{"compound": "tetragonal Fe2NiP", "space_group": "I-4", "method": "DFT-r2SCAN", "resistivity times mean free path along worst axis [×10⁻¹⁶ Ω m²]": 36.3, "spin polarisation of current [%]": 63}
{"compound": "rhombohedral Mg2AlBiO6", "space_group": "R3", "system": "-0.8% biaxial strain in the (0001) plane", "method": "DFT-HSE06", "lattice constant a [Å]": 5.105, "lattice constant c [Å]": 13.82, "density [g/cm³]": 6.076, "mean distance to the nearest neighbour [Å]": 1.959, "shortest distance from Mg to its first shell of neighbours [Å]": 2.006, "longest distance from Mg to its first shell of neighbours [Å]": 2.155}
{"compound": "hexagonal CeHCl2", "space_group": "P63/mmc", "method": "r²SCAN+rVV10", "remark": "the magnetic order is undecided", "largest atomic moment [μB]": 0.92, "magnetisation [T]": 0.00}
{"compound": "AgSn2Br5", "space_group": "C2/c", "method": "DFT (LDA)", "remark": "doubtful", "hole mass (harmonic mean over directions) [m_e]": 1.580}
{"compound": "tetragonal V2AuGa", "space_group": "P4/nmm", "method": "DFT-r2SCAN", "resistivity times mean free path along worst axis [×10⁻¹⁶ Ω m²]": 154}
{"compound": "β′-TiCu4", "method": "PBEsol+DMFT", "largest lasting moment of a d shell in the paramagnet [μB]": 0.240, "largest instantaneous moment of a d shell [μB]": 1.688, "mass enhancement of the quasiparticles": 1.192}
{"compound": "Ba2SrS3", "system": "(100) surface slab, about 11 Å thick ({110} on the underlying cubic axes), with Pb for the outermost Ba", "method": "HISS", "calculated smallest direct gap [eV]": 1.810}
{"compound": "CuUCl6", "space_group": "C2/m", "method": "r²SCAN+rVV10 shifted to the HSE06 gap", "calculated onset above band gap [eV]": 0.16, "onset of direct absorption at 10 per μm [eV]": 1.81, "efficiency of an ideal solar cell 0.5 μm thick by direct absorption [%]": 25.4}